- PuVF6 (space group P-1): r2SCAN+U Pu spin moment magnitude (with SOC) 4.24 Bohr magnetons, V spin moment magnitude (with SOC) 1.55 Bohr magnetons, total spin mag. moment incl. SO coupling 6.86 μB per formula unit
- CsTl$_{2}$WCl$_{8}$ (cesium thallium tungsten chloride) (space group P2/m, No. 10): r2SCAN+U+rVV10 W spin moment magnitude (with SOC) 0.67 Bohr magnetons
- EuLu$_{2}$Te$_{4}$ (europium lutetium telluride) (space group P2/m, No. 10): r2SCAN+rVV10 Eu spin moment magnitude (with SOC) 6.83 Bohr magnetons, total spin mag. moment incl. SO coupling 6.96 μB per formula unit
- intermetallic Co$_{4}$Ni$_{8}$Pt (space group C2/m, No. 12): r2SCAN meta-GGA Co spin moment magnitude (with SOC) 2.02 Bohr magnetons, Ni spin moment magnitude (with SOC) 0.80 Bohr magnetons, Pt spin moment magnitude (with SOC) 0.36 Bohr magnetons, total spin mag. moment incl. SO coupling 13.77 μB per formula unit
- AmCrNbO$_{6}$Sr (space group F$\bar{4}$3m, No. 216): r2SCAN+U Cr spin moment magnitude (with SOC) 2.29 Bohr magnetons, Am spin moment magnitude (with SOC) 6.14 Bohr magnetons, total spin mag. moment incl. SO coupling 3.86 μB per formula unit
- CsUS3 (space group P63/mmc): r2SCAN+rVV10 U spin moment magnitude (with SOC) 1.05 Bohr magnetons
- TaCoPd2 (space group Amm2): r2SCAN meta-GGA Co spin moment magnitude (with SOC) 1.49 Bohr magnetons
- intermetallic RhPd$_{7}$Pt$_{4}$ (space group P$\bar{3}$m1, No. 164): r2SCAN meta-GGA Rh spin moment magnitude (with SOC) 1.11 Bohr magnetons, Pt spin moment magnitude (with SOC) 0.18 Bohr magnetons, total spin mag. moment incl. SO coupling 3.73 μB per formula unit
- EuThGe2O7 (space group C2): r2SCAN meta-GGA Eu spin moment magnitude (with SOC) 6.66 Bohr magnetons, total spin mag. moment incl. SO coupling 6.96 μB per formula unit
- Cu$_{2}$PuCl$_{8}$ (copper plutonium chloride) (space group P$\bar{1}$, No. 2): r2SCAN+U+rVV10 Cu spin moment magnitude (with SOC) 0.57 Bohr magnetons, Pu spin moment magnitude (with SOC) 3.61 Bohr magnetons, total spin mag. moment incl. SO coupling 1.86 μB per formula unit
- Cm2GeBr2 (space group P-3m1): r2SCAN+rVV10 magnitude of the Cm spin magnetic moment with spin-orbit coupling 6.64 Bohr magnetons
- HgCdNiF6 (space group P-31c): r2SCAN+U Ni spin moment magnitude (with SOC) 1.75 Bohr magnetons